{"compound": "HfAs2", "space_group": "Pnma, orthorhombic", "method": "r2SCAN", "mean atomic volume [Å3/atom]": 18.8}
{"compound": "RbAgMgS2", "space_group": "Cmme, orthorhombic", "method": "r²SCAN+rVV10", "electron effective mass along b [m0]": 0.40, "electron effective mass along a [m0]": 0.45, "c-axis electron effective mass [m0]": 0.77}
{"compound": "Ag2CuNi", "space_group": "Cmm2, orthorhombic", "system": "(2+2) SL", "method": "PET-OMat-S (machine-learned potential)", "ΔHf [eV/atom]": 0.12}
{"compound": "GaScBi2", "space_group": "Ama2", "method": "PBEsol", "volumetric mass density [g/cm³]": 7.925, "⟨dNN⟩ [Å]": 2.765, "a [Å]": 8.811, "b [Å]": 10.84, "c-axis length [Å]": 9.350, "mean distance d_avg of the 4 nearest atoms from the Sc site [Å]": 3.008}
{"compound": "Sc2HfS5", "space_group": "Cmcm", "system": "electrons", "method": "r²SCAN + spin-orbit coupling", "thermopower S with 1e+18 carriers/cm³ at 900 K [μV/K]": -742, "thermopower S with 1e+19 carriers/cm³ at 900 K [μV/K]": -544, "thermopower S with 1e+20 carriers/cm³ at 900 K [μV/K]": -349, "thermopower S with 1e+21 carriers/cm³ at 900 K [μV/K]": -172}
{"compound": "Ca2CuZn2P3", "space_group": "P63/mmc, hexagonal", "method": "r²SCAN+rVV10", "bulk modulus K [GPa]": 79}
{"compound": "rhombohedral BiAlO3", "space_group": "R3c", "system": "+2.4% biaxial strain in the (11-20) plane, other dimensions held", "method": "r2SCAN", "⟨dNN⟩ [Å]": 1.950, "shortest Al–neighbor distance in the first coordination shell [Å]": 1.874, "longest Al bond length in the first coordination shell [Å]": 2.054}
{"compound": "tetragonal Sr2MgTeO6", "system": "v_O defect", "method": "r²SCAN, against HSE06's band edges", "donor CTL below the CB minimum [eV]": 2.26, "deepest defect level measured from the nearest band edge [eV]": 2.26}